DFT results

According to TASK, YLuPAsO8 (space group I-4m2) has a m_h* (harmonic average over directions) of 3.578 m0.